DFT results

Pb₃SSe₂ (C2/m) by r2SCAN => unit cell volume 684.3 Å³, number of atoms in the cell 24